| compound | symmetry | theory | remark | result |
|---|---|---|---|---|
| monoclinic In5Ru2Hf4 | P2/m | r2SCAN | - | volume of the conventional unit cell 229.9 Å³; number of formula units Z 1 |
| gold (Au) | - | PBE+D3(BJ) | - | volume of the conventional unit cell 68.87 Å³; number of atoms in the cell 4; volume per atom 17.22 Å³ |
| monoclinic AsP | C2/m | MS-B86bl | doubtful: it relaxed to a cell whose proportions differ from the given one's by over 8% | unit cell volume (Z = 4) 158.3 Å³ |
| RbPdSe | C2/m | r²SCAN+rVV10 | - | conventional cell volume 341.8 Å³; number of formula units Z 4 |
| Ni2CuIn3 | P-3m1 | HSE06 | - | cell volume V (6 atoms) 93.80 Å³ |
| rhombohedral CuGdSTe | R-3m | PBEsol | - | cell volume V (hexagonal axes) 553.6 Å³; number of atoms in the cell 24 |
| rhombohedral MgCs4P2 | R-3m | HSE06 | - | unit cell volume (hexagonal axes, Z = 3) 970.7 Å³ |
| rhombohedral ordered AlAs0.5Sb0.5 | R3m | PBEsol | - | conventional cell volume (hexagonal axes) 312.6 Å³; number of atoms in the cell 12 |
| orthorhombic NbHfO4 | Pmmn | PBE | - | unit cell volume 133.4 Å³; number of atoms in the cell 12 |
| tetragonal Sn4Au3CuLa2 | P-4m2 | MACE-MPA-0 (machine-learned potential) | - | cell volume 243.8 Å³; number of atoms in the cell 10; volume per atom 24.38 Å³ |
| orthorhombic SbB3N4 | Pmm2 | LDA | - | cell volume V 103.7 Å³; number of atoms in the cell 8; volume per atom 12.96 Å³ |
| rhombohedral Al3PtPd3Ge | R3 | PBEsol | - | unit-cell volume (hexagonal axes) 347.1 Å³; number of atoms in the cell 24 |
| orthorhombic Pb2Ge7Si | Imm2 | PBEsol | - | conventional cell volume 513.4 Å³; number of formula units Z 2 |
| orthorhombic ordered Cd0.25Mg0.75S0.25Te0.75 | Pmm2 | PBE | - | conventional cell volume (8 atoms) 252.5 Å³; volume per atom 31.56 Å³ |
| PtNi7 | C2/m | PBEsol | - | conventional cell volume (16 atoms) 177.0 Å³ |
| tetragonal Zn2GaFe5 | P4/mmm | PBEsol | - | unit-cell volume (Z = 2) 188.6 Å³; volume per atom 11.79 Å³ |
| tetragonal CuRh8 | I4/mmm | PET-MAD-S 1.6 (machine-learned potential) | - | unit cell volume (18 atoms) 244.2 Å³; volume per atom 13.57 Å³ |
| monoclinic Sn3GeS4Se2Te2 | Cm | r²SCAN+D3(BJ) | - | unit cell volume 626.0 Å³; number of formula units Z 2 |
| RuFeAl2 | Fm-3m | PBEsol | - | unit cell volume (16 atoms) 199.7 Å³; volume per atom 12.48 Å³ |
| Ba(BF4)2 | C2/m | r²SCAN+rVV10 | - | unit cell volume (22 atoms) 269.7 Å³; volume per atom 12.26 Å³ |
| trigonal SiGe | P3m1 | AM05 | - | unit cell volume 129.2 Å³; number of formula units Z 3 |
| monoclinic bismuth indate (BiInO3) | C2/c | r2SCAN | - | unit cell volume 586.0 Å³; number of atoms in the cell 40 |
| chalcopyrite copper gallium disulfide | - | MS2 | - | volume of the conventional unit cell 298.2 Å³; number of formula units Z 4 |
| orthorhombic Zn3La2Si | Fmmm | r2SCAN | - | cell volume V 1092 Å³; number of atoms in the cell 48; volume per atom 22.74 Å³ |
| hexagonal Ni8Y2B2H3 | P6mm | PBE | - | unit cell volume 160.8 Å³; number of formula units Z 1 |
| tetragonal NbTaCN | P4/mmm | r2SCAN | - | conventional cell volume (Z = 1) 43.77 Å³ |
| rhombohedral Ga3Al2N5 | R3m | PET-OMat-S (machine-learned potential) | - | unit cell volume (hexagonal axes) 339.3 Å³; number of formula units Z 3 |
| tetragonal Sn2BiLiO6 | P4/mmm | SevenNet-0+D3(BJ) (machine-learned potential) | - | cell volume (10 atoms) 132.4 Å³ |
| tetragonal scandium orthophosphate (ScPO4) | I-4 | PBE | - | unit cell volume 265.0 Å³; number of atoms in the cell 12; volume per atom 22.08 Å³ |
| orthorhombic Ru5Ti | Amm2 | r2SCAN | - | volume of the unit cell 166.1 Å³; number of formula units Z 2; volume per atom 13.84 Å³ |
| rhombohedral Hf3Sc2C4P | R3m | PBEsol | - | volume of the conventional unit cell (hexagonal axes, 30 atoms) 398.9 Å³ |
| PbZn3Te4 | R3m | MACE-MPA-0+D3(BJ) (machine-learned potential) | - | volume of the unit cell (hexagonal axes, 24 atoms) 774.6 Å³ |